DFT results

| Formula | Symmetry | System | Method | Cubic forces at classical thermal displacements percent of harmonic | Four phonon percent of heat carrying phonons scattering | Tunnelling percent of conductivity |
|---|---|---|---|---|---|---|
| Bi₂MnO₆Ti | R3, rhombohedral | T = 300 K | r2SCAN+U | 15 | 17 | 27 |